DFT results

[r2SCAN] SnGaMn4C2 [P-6m2, No. 187]: energy above hull (E_hull) = 94 meV per atom, atomization energy per atom = 4.31 eV/atom, electronic density of states at the Fermi level N(E_F) = 0.46 per eV per atom, band-structure Sommerfeld coefficient γ_band = 8.56 mJ/(mol K²), calculated density = 7.22 g/cm3, formation enthalpy with spin-orbit coupling = -0.031 eV/atom
[r2SCAN] Cr4Nb2Ge3C3 [C2/c, No. 15]: energy above hull (E_hull) = 26 meV per atom, atomization energy per atom = 5.32 eV/atom, electronic density of states at the Fermi level N(E_F) = 0.51 per eV per atom, band-structure Sommerfeld coefficient γ_band = 14.4 mJ/(mol K²), calculated density = 7.23 g/cm3
[r2SCAN] BeAu3Sr [P4/nmm, No. 129]: energy above hull (E_hull) = 8 meV per atom, atomization energy per atom = 3.70 eV/atom, electronic density of states at the Fermi level N(E_F) = 0.31 per eV per atom, band-structure Sommerfeld coefficient γ_band = 3.65 mJ/(mol K²), calculated density = 11.4 g/cm3, formation enthalpy with spin-orbit coupling = -0.523 eV/atom
[r2SCAN+U] Ce2Rb5F12 [C2/m, No. 12]: energy above hull (E_hull) = 25 meV per atom, electronic density of states at the Fermi level N(E_F) = 0.57 per eV per atom, band-structure Sommerfeld coefficient γ_band = 25.5 mJ/(mol K²), calculated density = 4.04 g/cm3
[r2SCAN] CoGa2 [Cmcm]: energy above hull (E_hull) = 68 meV per atom, atomization energy per atom = 3.60 eV/atom, electronic density of states at the Fermi level N(E_F) = 0.27 per eV per atom, band-structure Sommerfeld coefficient γ_band = 1.92 mJ/(mol K²), calculated density = 8.12 g/cm3
[r2SCAN] Zn9Pd3Y [C2/m, No. 12]: energy above hull (E_hull) = 49 meV per atom, atomization energy per atom = 2.69 eV/atom, electronic density of states at the Fermi level N(E_F) = 0.36 per eV per atom, band-structure Sommerfeld coefficient γ_band = 11.0 mJ/(mol K²), calculated density = 8.18 g/cm3
[r2SCAN] Al9Pd2Sr [P6/mmm, No. 191]: energy above hull (E_hull) = 74 meV per atom, atomization energy per atom = 3.91 eV/atom, electronic density of states at the Fermi level N(E_F) = 0.32 per eV per atom, band-structure Sommerfeld coefficient γ_band = 9.0 mJ/(mol K²), calculated density = 3.94 g/cm3
[r2SCAN] Mg4Rh3Au [R-3m]: energy above hull (E_hull) = 0.0 meV per atom, atomization energy per atom = 3.87 eV/atom, electronic density of states at the Fermi level N(E_F) = 0.37 per eV per atom, band-structure Sommerfeld coefficient γ_band = 7.04 mJ/(mol K²), calculated density = 8.24 g/cm3, formation enthalpy with spin-orbit coupling = -0.553 eV/atom
[r2SCAN] Ga2Pt8V [C2/m, No. 12]: energy above hull (E_hull) = 90 meV per atom, atomization energy per atom = 5.51 eV/atom, electronic density of states at the Fermi level N(E_F) = 0.82 per eV per atom, band-structure Sommerfeld coefficient γ_band = 21.1 mJ/(mol K²), calculated density = 17.68 g/cm3, formation enthalpy with spin-orbit coupling = -0.418 eV/atom
[r2SCAN] Ga4ZnAu3Sr2 [P-4m2, No. 115]: energy above hull (E_hull) = 6 meV per atom, atomization energy per atom = 3.26 eV/atom, electronic density of states at the Fermi level N(E_F) = 0.41 per eV per atom, band-structure Sommerfeld coefficient γ_band = 9.6 mJ/(mol K²), calculated density = 8.76 g/cm3, formation enthalpy with spin-orbit coupling = -0.607 eV/atom
[r2SCAN] YO [Fddd, No. 70]: energy above hull (E_hull) = 76 meV per atom, atomization energy per atom = 6.63 eV/atom, electronic density of states at the Fermi level N(E_F) = 0.13 per eV per atom, band-structure Sommerfeld coefficient γ_band = 0.62 mJ/(mol K²), calculated density = 4.30 g/cm3
[r2SCAN] ZnAu2Hf [P63/mmc, No. 194]: energy above hull (E_hull) = 30 meV per atom, atomization energy per atom = 4.11 eV/atom, electronic density of states at the Fermi level N(E_F) = 0.56 per eV per atom, band-structure Sommerfeld coefficient γ_band = 5.32 mJ/(mol K²), calculated density = 14.68 g/cm3, formation enthalpy with spin-orbit coupling = -0.478 eV/atom
[r2SCAN] Nb4MnC2S4 [P2/m, No. 10]: energy above hull (E_hull) = 11 meV per atom, atomization energy per atom = 6.14 eV/atom, electronic density of states at the Fermi level N(E_F) = 0.29 per eV per atom, band-structure Sommerfeld coefficient γ_band = 7.5 mJ/(mol K²), calculated density = 5.66 g/cm3
[r2SCAN] Au4Ag5Mg [P-1, No. 2]: energy above hull (E_hull) = 25 meV per atom, atomization energy per atom = 3.14 eV/atom, electronic density of states at the Fermi level N(E_F) = 0.26 per eV per atom, band-structure Sommerfeld coefficient γ_band = 6.2 mJ/(mol K²), calculated density = 12.93 g/cm3, formation enthalpy with spin-orbit coupling = -0.165 eV/atom
[r2SCAN] ZrScSi [P-62m, No. 189]: energy above hull (E_hull) = 62 meV per atom, atomization energy per atom = 5.51 eV/atom, electronic density of states at the Fermi level N(E_F) = 0.76 per eV per atom, band-structure Sommerfeld coefficient γ_band = 5.40 mJ/(mol K²), calculated density = 4.62 g/cm3
[r2SCAN] ThNi2P2 [P4/nmm]: energy above hull (E_hull) = 44 meV per atom, atomization energy per atom = 5.48 eV/atom, electronic density of states at the Fermi level N(E_F) = 0.43 per eV per atom, band-structure Sommerfeld coefficient γ_band = 5.10 mJ/(mol K²), calculated density = 9.04 g/cm3, formation enthalpy with spin-orbit coupling = -1.072 eV/atom
[r2SCAN] AgSnSe2 [R-3m]: energy above hull (E_hull) = 0.0 meV per atom, atomization energy per atom = 3.13 eV/atom, electronic density of states at the Fermi level N(E_F) = 0.24 per eV per atom, band-structure Sommerfeld coefficient γ_band = 2.28 mJ/(mol K²), calculated density = 6.92 g/cm3, formation enthalpy with spin-orbit coupling = -0.331 eV/atom [experiment: AgSnSe2 (Fm-3m): formation enthalpy -148 kJ/mol (298 K, EMF); AgSnSe2 (cubic, Fm-3m): density 6.97 g/cm³]
[r2SCAN+rVV10] TeSeF [P-1, No. 2]: energy above hull (E_hull) = 126 meV per atom, atomization energy per atom = 2.86 eV/atom, electronic density of states at the Fermi level N(E_F) = 0.04 per eV per atom, band-structure Sommerfeld coefficient γ_band = 0.27 mJ/(mol K²), calculated density = 5.62 g/cm3, formation enthalpy with spin-orbit coupling = -0.823 eV/atom
[r2SCAN+rVV10] BiGaIn [I4mm, No. 107]: energy above hull (E_hull) = 160 meV per atom, atomization energy per atom = 2.61 eV/atom, electronic density of states at the Fermi level N(E_F) = 0.48 per eV per atom, band-structure Sommerfeld coefficient γ_band = 3.42 mJ/(mol K²), calculated density = 8.60 g/cm3, formation enthalpy with spin-orbit coupling = 0.141 eV/atom
[r2SCAN] Ag2Mg5La3 [P4/mbm, No. 127]: energy above hull (E_hull) = 19 meV per atom, atomization energy per atom = 2.81 eV/atom, electronic density of states at the Fermi level N(E_F) = 0.66 per eV per atom, band-structure Sommerfeld coefficient γ_band = 15.6 mJ/(mol K²), calculated density = 4.69 g/cm3
[r2SCAN] Ru5NbHf2B2 [P4/mbm, No. 127]: energy above hull (E_hull) = 0.0 meV per atom, atomization energy per atom = 7.01 eV/atom, electronic density of states at the Fermi level N(E_F) = 0.29 per eV per atom, band-structure Sommerfeld coefficient γ_band = 6.8 mJ/(mol K²), calculated density = 11.88 g/cm3, formation enthalpy with spin-orbit coupling = -0.714 eV/atom
[r2SCAN] ScYPTe [R3m, No. 160]: energy above hull (E_hull) = 65 meV per atom, atomization energy per atom = 5.10 eV/atom, electronic density of states at the Fermi level N(E_F) = 0.52 per eV per atom, band-structure Sommerfeld coefficient γ_band = 4.88 mJ/(mol K²), calculated density = 5.08 g/cm3, formation enthalpy with spin-orbit coupling = -1.648 eV/atom
[r2SCAN] Sc4ZrCo [P4/mmm]: energy above hull (E_hull) = 36 meV per atom, atomization energy per atom = 4.50 eV/atom, electronic density of states at the Fermi level N(E_F) = 1.00 per eV per atom, band-structure Sommerfeld coefficient γ_band = 14.10 mJ/(mol K²), calculated density = 4.19 g/cm3
[r2SCAN] Tb3Ru2Ge3 [Cmcm]: energy above hull (E_hull) = 18 meV per atom, electronic density of states at the Fermi level N(E_F) = 0.40 per eV per atom, band-structure Sommerfeld coefficient γ_band = 7.60 mJ/(mol K²), calculated density = 9.24 g/cm3
[r2SCAN] CuPd5Sb [P4/mmm, No. 123]: energy above hull (E_hull) = 59 meV per atom, atomization energy per atom = 4.08 eV/atom, electronic density of states at the Fermi level N(E_F) = 0.52 per eV per atom, band-structure Sommerfeld coefficient γ_band = 8.54 mJ/(mol K²), calculated density = 10.46 g/cm3, formation enthalpy with spin-orbit coupling = -0.228 eV/atom
[r2SCAN] Ag4Sc3Si4 [Immm, No. 71]: energy above hull (E_hull) = 157 meV per atom, atomization energy per atom = 4.16 eV/atom, electronic density of states at the Fermi level N(E_F) = 0.40 per eV per atom, band-structure Sommerfeld coefficient γ_band = 10.2 mJ/(mol K²), calculated density = 5.68 g/cm3
[r2SCAN] NbRuPd2 [P4/mmm]: energy above hull (E_hull) = 63 meV per atom, atomization energy per atom = 5.53 eV/atom, electronic density of states at the Fermi level N(E_F) = 0.83 per eV per atom, band-structure Sommerfeld coefficient γ_band = 7.80 mJ/(mol K²), calculated density = 11.3 g/cm3
[r2SCAN] Cu3Pt2Pd [P4/mmm, No. 123]: energy above hull (E_hull) = 24 meV per atom, atomization energy per atom = 4.66 eV/atom, electronic density of states at the Fermi level N(E_F) = 0.65 per eV per atom, band-structure Sommerfeld coefficient γ_band = 9.18 mJ/(mol K²), calculated density = 14.19 g/cm3, formation enthalpy with spin-orbit coupling = -0.130 eV/atom
[r2SCAN] Zn2AuCaGe [I4mm, No. 107]: energy above hull (E_hull) = 0.0 meV per atom, atomization energy per atom = 2.98 eV/atom, electronic density of states at the Fermi level N(E_F) = 0.28 per eV per atom, band-structure Sommerfeld coefficient γ_band = 3.35 mJ/(mol K²), calculated density = 7.59 g/cm3, formation enthalpy with spin-orbit coupling = -0.523 eV/atom
[r2SCAN+rVV10] V2NbTe6 [C2/m, No. 12]: energy above hull (E_hull) = 73 meV per atom, atomization energy per atom = 3.99 eV/atom, electronic density of states at the Fermi level N(E_F) = 0.31 per eV per atom, band-structure Sommerfeld coefficient γ_band = 6.66 mJ/(mol K²), calculated density = 6.61 g/cm3, formation enthalpy with spin-orbit coupling = -0.471 eV/atom
[r2SCAN] La4PtIn12 [Im-3m]: energy above hull (E_hull) = 3 meV per atom, atomization energy per atom = 3.60 eV/atom, electronic density of states at the Fermi level N(E_F) = 0.24 per eV per atom, band-structure Sommerfeld coefficient γ_band = 9.5 mJ/(mol K²), calculated density = 8.01 g/cm3, formation enthalpy with spin-orbit coupling = -0.649 eV/atom
[r2SCAN] SnGaPt2 [P21/m, No. 11]: energy above hull (E_hull) = 9 meV per atom, atomization energy per atom = 5.01 eV/atom, electronic density of states at the Fermi level N(E_F) = 0.31 per eV per atom, band-structure Sommerfeld coefficient γ_band = 2.88 mJ/(mol K²), calculated density = 13.18 g/cm3, formation enthalpy with spin-orbit coupling = -0.615 eV/atom